First-principles data

Compound  Space group  System  Method  Result
AuLiSn  Pnma  -  a learned potential, quasi-harmonic to first order, at constant pressure, on a structure that the potential relaxed and DFT didn't  heat capacity at constant pressure at 300 K by a learned potential 72.0 J/(mol K)
SeTeZr  P3m1  at: A  r2SCAN+rVV10, harmonic, at constant volume  harmonic heat capacity at 298 K by r2SCAN 72.0 J/(mol K)